Calculated properties

BaCa2SbAs [P4mm] | HSE | computed least direct gap 2.39 eV | computed band gap with spin-orbit coupling 2.13 eV | computed least direct gap with spin-orbit coupling 2.22 eV
Rb2PrNpO6 [Fm-3m] | HSE (remark: 4f levels left out) | computed least direct gap 3.17 eV | computed band gap with spin-orbit coupling 2.73 eV | computed least direct gap with spin-orbit coupling 2.75 eV
CsMgPdF5 [Imma] | PBE0 | computed least direct gap 4.12 eV | density 4.48 g/cm³ | energy above competing phases -16 meV/atom
InZr3N5 [Pm] | r²SCAN | computed least direct gap 1.31 eV
MoTeO6 [R-3] | HSE | computed least direct gap 3.35 eV | computed band gap with spin-orbit coupling 2.96 eV | density 5.41 g/cm³ | energy above competing phases 73 meV/atom
CdInPS [I212121] | HSE | computed least direct gap 1.43 eV | computed band gap with spin-orbit coupling 1.43 eV
ZnMoF6 [R-3] | r²SCAN+U | computed least direct gap 1.93 eV
RaPtCl5 [C2/c] | r²SCAN+rVV10 | computed least direct gap 0.42 eV
ZnAl2GeAs4 [I-42m] | HSE | computed least direct gap 1.78 eV | computed band gap with spin-orbit coupling 1.49 eV
C6H6CoNO3P [P-1] | HSE | computed least direct gap 4.05 eV
C20H10N4O4 [Cmce] | HSE | computed least direct gap 2.51 eV | computed band gap with spin-orbit coupling 2.51 eV
olivine-type Ca2GeO4 | HSE | computed least direct gap 5.56 eV | density 3.54 g/cm³ | energy above competing phases -44 meV/atom [observed: density 3.53 g/cm³ (γ, olivine type)]
Fe4Ti2O9 [Cc] | HSE | computed least direct gap 1.56 eV
SrScPO [Pmc21] | HSE | computed least direct gap 2.27 eV | computed band gap with spin-orbit coupling 2.21 eV
Al3AsSe3 [Cm] | r²SCAN+rVV10 | computed least direct gap 1.54 eV
Sr4AsI5 [C2/m] | HSE | computed least direct gap 2.63 eV | computed band gap with spin-orbit coupling 2.56 eV | computed least direct gap with spin-orbit coupling 2.59 eV
Rb2LiPO4 [Cmc21] | r²SCAN | computed least direct gap 5.38 eV
PbMnPaO6 [C2] | r²SCAN | computed least direct gap 1.23 eV | computed band gap with spin-orbit coupling 1.17 eV
Sr2EuCu2NbO8 [I4/mcm] | r²SCAN+U | computed least direct gap 0.59 eV
Pb2ZrGeO6 [R3m] | HSE | computed least direct gap 3.88 eV
BiCdO2Cl [P21/m] | vdW-DF2 | computed least direct gap 2.83 eV
SrLa2BeO5 [Pna21] | HSE | computed least direct gap 5.55 eV | density 6.36 g/cm³ | energy above competing phases -8 meV/atom
Cs4NaSnWO3F9 [Pm] | HSE | computed least direct gap 5.59 eV | computed band gap with spin-orbit coupling 5.58 eV
Cs4(HSeO4)(HSO4)3 [P1] | HSE | computed least direct gap 6.31 eV | computed band gap with spin-orbit coupling 6.31 eV
Ca3BiRu4O14 [R-3m] | HSE | computed least direct gap 0.77 eV
SrLaNiRuO6 [Pc] | HSE | computed least direct gap 2.70 eV
Rb2CuCl4 [Cmce] | HSE | computed least direct gap 3.05 eV
BaSr3Co4O12 [P1] | r²SCAN+U | computed least direct gap 1.68 eV
Sr2AlTiS5 [Cmc21] | HSE | computed least direct gap 2.46 eV
GdO2 [C2/m] | HSE | computed least direct gap 5.74 eV
NaPuH2Br8 [P-1] | r²SCAN+rVV10 | computed least direct gap 0.87 eV | computed band gap with spin-orbit coupling 0.93 eV
Hg3SiS2F6 [P-3m1] | GW (G₀W₀@r²SCAN) | computed least direct gap 5.52 eV | quasiparticle weight at valence top 0.78 | quasiparticle weight at conduction bottom 0.81 | computed band gap with spin-orbit coupling 5.17 eV | computed least direct gap with spin-orbit coupling 5.53 eV